Computed values

[r2SCAN+U] K3CrO4 (potassium chromate(V)) (#121): unit cell volume = 291.2 Å³, number of atoms in the cell = 16
[PET-OMat-S (machine-learned potential)] Pt4CoFeTa2 (#65): volume of the conventional unit cell = 237.5 Å³, number of formula units Z = 2
[r²SCAN] GaV2C MAX phase: unit cell volume = 94.24 Å³, number of formula units Z = 2, volume per atom = 11.78 Å³
[PET-OMat-S (machine-learned potential)] GeSn11 (#157): volume of the unit cell (12 atoms) = 428.0 Å³
[r²SCAN] SrAl2NbO6 (I-42m): conventional cell volume = 199.8 Å³, number of formula units Z = 2
[r2SCAN+D4] Al5N2P2As (Imm2): conventional cell volume = 318.3 Å³, number of formula units Z = 2, volume per atom = 15.91 Å³
[GGA-PBEsol] AuPt (#187): cell volume V = 32.02 Å³, number of atoms in the cell = 2, volume per atom = 16.01 Å³
[r²SCAN] BaN2 (I4/mmm): conventional cell volume (Z = 2) = 112.0 Å³
[MACE-MPA-0 (machine-learned potential)] Au3Ba2 (#166): volume of the unit cell (hexagonal axes, Z = 3) = 502.4 Å³
[r²SCAN] Mo6Ti (#166): conventional cell volume (hexagonal axes) = 327.8 Å³, number of formula units Z = 3
[RPBE] Ta3AlSi2C5 (Cm): volume of the conventional unit cell (Z = 2) = 242.3 Å³, volume per atom = 11.01 Å³
[r²SCAN] NiLa16Si11 (#81): unit cell volume (Z = 1) = 807.2 Å³